tilasite (AsCaFMgO₄), p-type transport by HSE06 + SOC (remark: The holes are so heavy that they may hop rather than move in bands, which the calculation assumes) → S (300 K, doping 1e+18 cm⁻³) 722 μV K⁻¹, S (300 K, doping 1e+19 cm⁻³) 525 μV K⁻¹, S (300 K, doping 1e+20 cm⁻³) 332 μV K⁻¹, S (300 K, doping 1e+21 cm⁻³) 175 μV K⁻¹
Cd₆SSe₅ in Cmmm by HSE06 → calculated smallest valence-to-conduction band gap at the same k-point 1.175 eV